Calculated properties

At the HSE06, on the structure from r²SCAN+U, of the electrons alone, at long wavelengths level, Fe15O16 (P1, no. 1) shows a birefringence magnitude of 0.251 and an optical refractive index of 2.369.

According to r²SCAN, Sr2Mg3Cu2 (C2/m) has an interband ε2 at 0.5 eV of 76, an interband ε2 at 0.75 eV of 64, an interband ε2 at 1 eV of 33, an interband ε2 at 1.25 eV of 20, an interband ε2 at 1.5 eV of 15 and an interband ε2 at 2 eV of 11.

At the r²SCAN with HSE06 band edges level, S on Zn's site in Hg2ZnS3 (Cmc21) (remark: further charges may be stable) shows a zero-phonon energy for electron capture at a centre of charge +2 of 0.83 eV, a lattice relaxation energy for electron capture by the +2 charge state of 0.42 eV, an average phonon energy for electron capture in charge state +2 of 23 meV, a Huang–Rhys factor S (lower bound, electron capture, q = +2) of 18.5, a classical barrier for nonradiative electron capture in the +2 charge state of 0.09 eV and a PL band maximum ħω_max for radiative capture of a CBM electron in charge state +2 of 0.40 eV.

At the r²SCAN+rVV10 level, BaZnMnSe3 (Cmcm, no. 63) shows a magnetization M of 0.00 μB per atom.

At the r²SCAN+rVV10 level, BaAgScSe3 (P21/m, no. 11) (T/K = 300) shows a frequency below which phonons contribute 50% of κL of 28 cm^-1 and a frequency below which phonons contribute 90% of κL of 118 cm^-1.

According to r²SCAN, MgRh3B (Pm-3m, no. 221) has a Fermi-level density of states of 0.64 per eV per atom.

According to r²SCAN, Ni3Ir (I4/mmm, no. 139) has an average spin moment ms per Ir site including the moments it induces of 0.76 μ_B.

At the r²SCAN level, V4Si2C (Pbam, no. 55) shows a Drude plasma energy ħΩ_p of 3.03 eV, a Fermi velocity vF (rms) of 2.73 ×10⁵ m/s, a figure of merit ρ0λ of 16.0 ×10⁻¹⁶ Ω m², a plasma frequency along the direction where it is lowest of 2.35 eV, a maximum plasma energy ħω_p of 3.44 eV and a product of resistivity and electron mean free path along the most favourable axis of 13.1 ×10⁻¹⁶ Ω m².

At the r²SCAN+rVV10 level, SrAl2Te4 (I422, no. 97) shows an electron mass m* in the basal (ab) plane of 0.33 mₑ and a conduction-band effective mass along c of 0.27 mₑ.

According to r²SCAN, BaCa4O5 (C2/m, no. 12) has a harmonic mean of the directional hole effective masses of 1.070 mₑ.

At the HSE level, Rb2Zn5P4 (Cmcm) shows a theoretical band gap of 1.57 eV.

At the r²SCAN+rVV10 level, an iridium(001)/magnesium gallate (001) (spinel type) stack (remark: this method failed a lab check: a work of adhesion's change between two substrates) shows an ideal work of separation of 1.32 J/m², a work of adhesion (capped at twice the metal surface energy) of 1.32 J/m² and a θc of 129 degrees.

According to PET-OMAD-S (machine-learned potential), BeZn2STe2 (P63mc, no. 186) (-1.5% (11-20) biaxial strain) (remark: without LO-TO splitting) has a maximum zone-center phonon frequency (no LO-TO splitting) of 582 cm^-1.

According to r²SCAN, a (10-11) slab of MgZn2-type DyOs2 (terminated by Os over DyOs) has a vacuum work function of 3.57 eV.

According to HISS, BeCu2SiS4 (Ama2, no. 40) has a theoretical band gap of 2.83 eV.

According to r²SCAN, Ca3AuAl3 (C2/m, no. 12) has a L* (CIELAB colour) of 81, an a* of 0.00, a CIE b* of 9 and a C* value in CIELAB color space of 9.